First-principles data

PBEsol gives tungsten molybdenum oxide (WMoO$_6$) [P4mm, No. 99] a unit cell volume of 111.5 Å³ and a number of formula units Z of 1.
r²SCAN+U gives strontium nickel plutonium oxide (Sr$_3$Ni$_2$PuO$_9$) [P$\bar{3}$m1, No. 164] a unit cell volume (15 atoms) of 190.2 Å³ and a volume per atom of 12.68 Å³.
r²SCAN gives In$_2$Al$_2$BAs$_2$P$_3$ [Cm, No. 8] a unit cell volume of 424.5 Å³ and a number of formula units Z of 2.
PBEsol predicts that Heusler MnRh$_2$Sn [Fm$\bar{3}$m, No. 225] has a unit cell volume (16 atoms) of 238.9 Å³.